DFT (r2SCAN) gives strontium silver silicide (Sr2AgSi3) [#69] an energy above the ground-state hull of 0.0 meV/atom, a cohesive energy (E_coh) of 3.94 eV/atom, a Fermi-level density of states of 0.12 per eV per atom, a Sommerfeld constant without mass enhancement of 1.74 mJ/(mol K²) and a calculated density of 4.25 g/cc.

DFT (r2SCAN) gives lanthanum palladium platinum boride (La2Pd4Pt2B) [#139] an energy above the ground-state hull of 6 meV/atom, a cohesive energy (E_coh) of 5.50 eV/atom, a Fermi-level density of states of 0.48 per eV per atom, a Sommerfeld constant without mass enhancement of 10.17 mJ/(mol K²), a calculated density of 11.61 g/cc and an E_form (SOC) of -0.839 eV/atom.